Task: estimate the r2SCAN meta-GGA result for BaAu$_2$F$_{12}$ [P$\bar{4}$m2].
Answer: NLO coefficient d$_{powder}$ 0.56 pm/V, d$_{max}$ for E(2ω) ∥ E(ω) 0.77 pm/V and Miller coefficient 0.176 pm/V

Q: What does r2SCAN meta-GGA give for La4O4SeS2 [Amm2]?
A: The NLO coefficient d$_{powder}$ is 6.93 pm/V, the d$_{max}$ for E(2ω) ∥ E(ω) is 12.3 pm/V and the Miller coefficient is 0.070 pm/V.